First-principles data

When Li₂MgIr [P-43m] is calculated with r²SCAN, the net magnetic moment is 0.00 μB/formula unit.
We ran r²SCAN on In7GeIrO8 [F-43m] and found that its total spin moment is 0.00 μB per formula unit.
We ran r²SCAN on CoRhTe4 [P21/c] and found that its magnetic moment per formula unit is 1.87 μB.
When CrHfN₂ [I4₁/amd] is calculated with HSE, the total magnetic moment is 2.85 μB per formula unit.
We ran rVV10 on VHf₂Se₆ [P-31m] (remark: another spin order may be lower) and found that its total magnetic moment per formula unit is 1.15 μB.
When Pt₃P₄ [Pc] is calculated with r2SCAN+rVV10, the total spin moment per formula unit is 0.00 μB.
We ran r²SCAN on copper metaborate CuB₂O₄ (remark: the magnetic order is undecided) and found that its net magnetic moment is 0.67 μB per formula unit.
When rubidium perchlorate (RbClO₄) [Pnma] is calculated with r2SCAN+rVV10, the net magnetic moment is 0.00 μB/formula unit.
We ran r²SCAN on weberite-type Y₃TaO₇ [C222₁] and found that its magnetic moment is 0.00 μB per formula unit.
We ran r²SCAN on (H₃O)Cs₂HSeO₄(SeO₄)·H₂O [P1] and found that its net magnetic moment is 0.00 μB per formula unit.
We ran rev-vdW-DF2 on iron orthovanadate (FeVO₄) [F222] and found that its total magnetization per formula unit is 0.00 μ_B.
We ran r²SCAN on FeCo₃Ni₃ [P6₃/m] and found that its total magnetic moment is 10.13 μB/formula unit.
We ran r²SCAN on IrB3S3 [Cmc21] and found that its total magnetic moment per formula unit is 0.00 μB.
We ran r2SCAN+rVV10 on Cu₃GeS₄ [I-42m] and found that its total magnetic moment per formula unit is 0.00 μB.
We ran HISS on Co₅CuIn₆ [Cmmm] (remark: another spin order may be lower) and found that its total magnetization per formula unit is 7.80 μ_B.
When LuVNO [P4/mmm] is calculated with HSE, the net magnetic moment is 0.00 μB per formula unit.
We ran r2SCAN+rVV10 on CsNa₂TaS₄ [Ama2] and found that its net moment is 0.00 μB/formula unit.
When Nb₂Mn [I4/mcm] is calculated with r²SCAN, the magnetic moment is 1.45 μB per formula unit.
We ran revPBE+D3 on CeRu4Sb12 [Im-3] (remark: in its own antiferromagnetic order) and found that its net magnetic moment is 0.00 μB/formula unit.
We ran GGA-PBEsol on NdScSi [I4/mmm] (remark: 4f moments left out; the magnetic order is undecided) and found that its magnetic moment is 0.58 μB/formula unit.
We ran r2SCAN+U on Fe₂AlTiO₆ [P1] and found that its total magnetic moment is 0.00 μB/formula unit.
When MnPd₂F₆ [P-31m] is calculated with r2SCAN+U, the magnetic moment per formula unit is 1.00 μB.
We ran DFT-LDA on WMn₂GaB₄ [Pmmm] (remark: another spin order may be lower) and found that its magnetic moment per formula unit is 1.83 μB.
When orthorhombic yttrium manganate is calculated with r2SCAN+U, the net moment is 4.0 μB/formula unit.